Computed values

Task: estimate the PET-OMat-S (machine-learned potential) result for Ir2Pd3 in Immm.
Answer: volume of the conventional unit cell 148.8 Å³ and number of formula units Z 2

Task: estimate the r²SCAN+D3(BJ)+SOC result for tetragonal SrMgAgSn2 in I-4m2.
Answer: volume of the unit cell (Z = 2) 259.4 Å³ and volume per atom 25.94 Å³

Q: What does PBE give for trigonal TiNbN in P3m1?
A: The cell volume is 39.37 Å³ and the number of formula units Z is 1.

Task: estimate the MACE-MPA-0 (machine-learned potential) result for cubic LaGaO3 in Pm-3m.
Answer: volume of the unit cell 59.86 Å³ and number of atoms in the cell 5

Q: What does MACE-MPA-0 (machine-learned potential) give for rutile VO2 in P4_2/mnm?
A: The cell volume V is 62.05 Å³ and the number of atoms in the cell is 6.

Task: estimate the PBE+U result for monoclinic Li2Cr3VO8 in C2/m.
Answer: unit cell volume (28 atoms) 295.1 Å³

Q: What does PBEsol give for monoclinic HfZrN2 in C2/m?
A: The unit cell volume (16 atoms) is 185.1 Å³.

Task: estimate the PBE+D3(BJ) result for trigonal RbAgCl2 in P-3m1.
Answer: unit cell volume (Z = 1) 109.5 Å³

Task: estimate the PBEsol result for orthorhombic PbHf3Se8 in Cmmm.
Answer: unit-cell volume 642.1 Å³ and number of formula units Z 2

Q: What does r2SCAN give for rhombohedral Mo2SnN in R3m?
A: The conventional cell volume (hexagonal axes, 12 atoms) is 177.8 Å³.

Task: estimate the r2SCAN result for trigonal Na3Al(BO3)2 in P-3m1.
Answer: unit cell volume (Z = 1) 126.6 Å³

Task: estimate the r2SCAN result for NbIr4 in I4/m.
Answer: unit cell volume (Z = 2) 148.1 Å³

Task: estimate the PET-MAD-S 1.6 (machine-learned potential) result for tetragonal BaZnGa2Al in I-4m2.
Answer: conventional cell volume (10 atoms) 221.6 Å³

Task: estimate the PBEsol result for Fe6CoNi in P-6m2.
Answer: volume of the conventional unit cell (8 atoms) 79.46 Å³

Task: estimate the PBEsol+D3 result for monoclinic SrCaAl2Si2O8F2 in C2.
Answer: cell volume V 351.2 Å³ and number of formula units Z 2

Q: What does r2SCAN give for ScGeH in Cmcm?
A: The unit cell volume is 158.0 Å³, the number of formula units Z is 4 and the volume per atom is 13.17 Å³.